| compound | space group | case | theory | remark | lattice thermal conductivity along the a axis [W/(m·K)] | lattice thermal conductivity along the b axis [W/(m·K)] | κ_L,c [W/(m·K)] |
|---|---|---|---|---|---|---|---|
| Li2Nb2SeS3 | P3m1 | at 600 K | r2SCAN meta-GGA | - | 6.3 | 6.3 | 0.72 |
| BaNb7O9 | P4/mmm | at 600 K | r2SCAN meta-GGA | metallic, and in good metals electrons carry most of the heat; by r2SCAN, their part is 20 W/(m K) at 300 K; the lattice part leaves out scattering by electrons, so may be too high | 7.8 | 7.8 | 2.9 |